{"formula": "GaB2P3", "sg": "I-4m2", "xc": "DFT-PBEsol", "unit cell volume [Å³]": 171.8, "number of atoms in the cell": 12, "volume per atom [Å³]": 14.32}
{"formula": "lithium hexafluorogermanate", "sg": "P-31m", "xc": "DFT-PBEsol", "unit cell volume (Z = 1) [Å³]": 88.30}
{"formula": "AuRhO2", "sg": "P6_3/mmc", "xc": "DFT-r2SCAN", "unit cell volume [Å³]": 101.6, "number of formula units Z": 2}
{"formula": "Ba2Tl2O5", "sg": "Ima2", "xc": "PET-MAD-S 1.6 (machine-learned potential)", "unit cell volume [Å³]": 657.2, "number of formula units Z": 4}
{"formula": "zirconium tin carbide MAX phase", "xc": "DFT-r2SCAN", "unit cell volume [Å³]": 144.7, "number of formula units Z": 2}
{"formula": "Rb2Ra2SO2", "sg": "C2/m", "xc": "r²SCAN+D4", "unit cell volume (14 atoms) [Å³]": 448.8}
{"formula": "BiGaSe2Te", "sg": "R3m", "xc": "PBE+D3(BJ)", "unit cell volume (hexagonal axes, 15 atoms) [Å³]": 398.3}
{"formula": "CoNiCu", "sg": "P4mm", "xc": "EAM (force field)", "unit cell volume (Z = 2) [Å³]": 67.54}
{"formula": "Ag2ZnSiO4", "sg": "I-42m", "xc": "N12", "unit cell volume (16 atoms) [Å³]": 203.0}
{"formula": "Lu2ScInN4", "sg": "I-4m2", "xc": "MACE-MPA-0 (machine-learned potential)", "unit cell volume [Å³]": 202.1, "number of atoms in the cell": 16}
{"formula": "CaZr2Ni2", "sg": "I4/mmm", "xc": "r²SCAN+rVV10", "unit cell volume (Z = 2) [Å³]": 199.6}
{"formula": "Nb5N7", "sg": "C2/m", "xc": "DFT-r2SCAN", "unit cell volume [Å³]": 283.0, "number of formula units Z": 2}
{"formula": "InZr2Se4", "sg": "P2/m", "xc": "DFT-r2SCAN", "unit cell volume [Å³]": 200.1, "number of formula units Z": 1}
{"formula": "La2Pd2O5", "sg": "P42/m", "xc": "DFT-PBEsol", "unit cell volume (18 atoms) [Å³]": 246.7}
{"formula": "NbAsSe", "sg": "Immm", "xc": "PET-OMat-S (machine-learned potential)", "unit cell volume (12 atoms) [Å³]": 229.0, "volume per atom [Å³]": 19.08}
{"formula": "Cs3Pr2ErTe6", "sg": "C2/m", "xc": "r²SCAN+rVV10", "unit cell volume [Å³]": 972.2, "number of atoms in the cell": 24, "volume per atom [Å³]": 40.51}